DFT results

Calculations on Cu2B3S4 in C2/m with r2SCAN meta-GGA yield a unit cell volume of 485.3 Å³ and a number of formula units Z of 4.